Within r2SCAN meta-GGA, ScRu$_{6}$As$_{4}$ (space group P$\bar{6}$m2) is found to have a shear modulus of 95.4 GPa, a Young's modulus of 250 GPa, a Poisson ratio of 0.31, a density of 9.55 g/cm³, a hydrostatic bulk modulus of 222 GPa and a universal anisotropy index of 0.08.